DFT results

Within vdW-DF-cx, TaTiSi2 (space group Cmmm) is found to have a volume of the conventional unit cell (8 atoms) of 121.4 Å³ and a volume per atom of 15.17 Å³.
Within DFT (LDA), Ag<sub>2</sub>BaGe<sub>2</sub> (space group I4/mmm, #139) is found to have a volume of the conventional unit cell of 213.7 Å³ and a number of formula units Z of 2.
Within r²SCAN0, Ta<sub>2</sub>K<sub>4</sub>Se<sub>9</sub> (space group P-1, #2) is found to have a volume of the conventional unit cell of 956.1 Å³ and a number of formula units Z of 2.
Within optB88-vdW, triclinic InAsSSe₃ (space group P1) is found to have a volume of the conventional unit cell of 171.3 Å³ and a number of formula units Z of 1.
Ru<sub>3</sub>OsTi<sub>2</sub>Si<sub>2</sub> (space group Pn-3m, #224) was studied in DFT-r2SCAN, where its volume of the conventional unit cell (Z = 2) equals 213.6 Å³.
Ag<sub>2</sub>Ca<sub>2</sub>CTe (space group P-6m2, #187) was studied in PET-OMat-S (machine-learned potential), where its volume of the conventional unit cell equals 137.8 Å³ and its number of atoms in the cell equals 6.
FeCo<sub>3</sub> (space group Pm-3m, #221) was studied in PET-OMat-S (machine-learned potential), where its volume of the conventional unit cell equals 44.25 Å³ and its number of formula units Z equals 1.
Within r²SCAN+D3(BJ), ZrHf<sub>2</sub>Se<sub>4</sub>Te<sub>2</sub> (space group P-3m1, #164) is found to have a volume of the conventional unit cell of 243.8 Å³ and a number of formula units Z of 1.
InB<sub>2</sub>Sb<sub>3</sub> (space group P-6m2, #187) was studied in PBE+D3(BJ), where its volume of the conventional unit cell equals 269.3 Å³ and its number of atoms in the cell equals 12.
Within DFT-PBE, CuCoFeTi (space group P4mm, #99) is found to have a volume of the conventional unit cell of 50.36 Å³ and a number of formula units Z of 1.
Within MACE-MPA-0 (machine-learned potential), beta-quartz germanium oxide (space group P6<sub>2</sub>22, #180) is found to have a volume of the conventional unit cell (Z = 3) of 150.9 Å³.
Ti17N18 (space group P3m1) was studied in r²SCAN+rVV10, where its volume of the conventional unit cell (35 atoms) equals 331.1 Å³ and its volume per atom equals 9.460 Å³.
Within DFT-r2SCAN, Mg3PBr3 (space group Pm-3m) is found to have a volume of the conventional unit cell (7 atoms) of 159.7 Å³ and a volume per atom of 22.82 Å³.
ZrMnFe3P2 (space group Pmn21) was studied in DFT-r2SCAN, where its volume of the conventional unit cell (Z = 2) equals 178.8 Å³.
Ba<sub>2</sub>SbZnN (space group P4/mmm, #123) was studied in DFT-r2SCAN, where its volume of the conventional unit cell (Z = 1) equals 142.9 Å³ and its volume per atom equals 28.59 Å³.
Within DFT-r2SCAN, Al<sub>4</sub>PtRu<sub>3</sub> (space group Pmmm, #47) is found to have a volume of the conventional unit cell (8 atoms) of 107.4 Å³ and a volume per atom of 13.43 Å³.
Within DFT-PBEsol, Zr<sub>4</sub>CN<sub>3</sub> (space group Pm-3m, #221) is found to have a volume of the conventional unit cell (8 atoms) of 96.18 Å³ and a volume per atom of 12.02 Å³.
ThP4O12 (space group P-1) was studied in DFT-r2SCAN, where its volume of the conventional unit cell (68 atoms) equals 911.9 Å³ and its volume per atom equals 13.41 Å³.
LiMnO2 (space group P-1) was studied in r²SCAN+U+rVV10, where its volume of the conventional unit cell (16 atoms) equals 165.4 Å³.
PtCa<sub>4</sub> (space group Pm-3m, #221) was studied in DFT-r2SCAN, where its volume of the conventional unit cell (Z = 1) equals 180.9 Å³.
Within DFT-r2SCAN, Sr2Pt3Al9 (space group C2/c) is found to have a volume of the conventional unit cell of 990.1 Å³, a number of formula units Z of 4 and a volume per atom of 17.68 Å³.
EuLiSb (space group P-6m2, #187) was studied in DFT-r2SCAN, where its volume of the conventional unit cell (Z = 1) equals 81.39 Å³.
V<sub>2</sub>RbCsN<sub>4</sub> (space group F-43m, #216) was studied in DFT (LDA), where its volume of the conventional unit cell equals 553.3 Å³, its number of formula units Z equals 4 and its volume per atom equals 17.29 Å³.
lutetium orthophosphate (LuPO<sub>4</sub>) (space group P4/nbm, #125) was studied in DFT-PBEsol, where its volume of the conventional unit cell (12 atoms) equals 124.3 Å³.
Within rev-vdW-DF2, AuFeF6 (space group P-1) is found to have a volume of the conventional unit cell of 108.8 Å³ and a number of formula units Z of 1.
Within optB88-vdW, AgGdGe (space group P-62m, #189) is found to have a volume of the conventional unit cell of 192.0 Å³, a number of formula units Z of 3 and a volume per atom of 21.33 Å³.
AlFeMnMo (space group P4mm, #99) was studied in DFT-HSE06, where its volume of the conventional unit cell equals 49.25 Å³ and its number of formula units Z equals 1.
Ta2NiIrPt2Zn2 (space group C222) was studied in AM05, where its volume of the conventional unit cell (16 atoms) equals 229.8 Å³.
MgZrS<sub>3</sub>O<sub>12</sub> (space group R3c, #161) was studied in DFT-r2SCAN, where its volume of the conventional unit cell (hexagonal axes, 102 atoms) equals 1490 Å³ and its volume per atom equals 14.61 Å³.
Sn<sub>3</sub>Sr<sub>4</sub>Si (space group Pmm2, #25) was studied in DFT-r2SCAN, where its volume of the conventional unit cell equals 265.3 Å³, its number of formula units Z equals 1 and its volume per atom equals 33.16 Å³.
CsNpOsO6 (space group Imma) was studied in DFT-r2SCAN, where its volume of the conventional unit cell (Z = 4) equals 596.9 Å³ and its volume per atom equals 16.58 Å³.
Mg<sub>5</sub>Se<sub>2</sub>Te<sub>3</sub> (space group I-4m2, #119) was studied in vdW-DF-C09, where its volume of the conventional unit cell equals 620.1 Å³ and its number of formula units Z equals 2.